Simulation summary

NaTi₆Cl₁₆ (P3̄m1) by r²SCAN+rVV10 (remark: the magnetic order is undecided) → total magnetic moment 3.00 μB/formula unit
MgVO3 (Cmcm) by r²SCAN+U → total magnetic moment 0.00 μB/formula unit
Fe₆BSi₂ (P6̄2m) by DFT-PBEsol → total magnetic moment 11.97 μB/formula unit
ZrPd₃Si₃ (Cmcm) by DFT-r2SCAN → total magnetic moment 0.00 μB/formula unit
Fe2PdSn (I4/mmm) by DFT-r2SCAN → total magnetic moment 5.66 μB/formula unit
Ni₂ZnAl (Fm3̄m) by DFT-r2SCAN → total magnetic moment 0.00 μB/formula unit
BeO (Pnnm) by DFT-r2SCAN → total magnetic moment 0.00 μB/formula unit
ZrIrCoAl (F-43m) by DFT-PBEsol (remark: other calculations of this phase find no net moment) → total magnetic moment 0.99 μB/formula unit
Na₄Y₃MnS₈ (R3̄m) by DFT-r2SCAN → total magnetic moment 4.0 μB/formula unit
PbHgF3 (Cmce) by DFT-r2SCAN → total magnetic moment 0.00 μB/formula unit
HfTi₂Cu₃ (P3̄m1) by MS-B86bl (remark: another spin order may be lower) → total magnetic moment 2.82 μB/formula unit
MgPdCl₄ (P1̄) by DFT-r2SCAN → total magnetic moment 0.00 μB/formula unit
CaZr₅C₃ (P1) by DFT-r2SCAN (remark: the magnetic order is undecided) → total magnetic moment 0.12 μB/formula unit
Sr2CoCrO5 (Ima2) by r²SCAN+U → total magnetic moment 5.00 μB/formula unit
Mn₃Te₄ (Fd3̄m) by DFT-r2SCAN → total magnetic moment 13.00 μB/formula unit
Hf₃VS₂Se₆ (Cm) by rVV10 (remark: another spin order may be lower) → total magnetic moment 1.11 μB/formula unit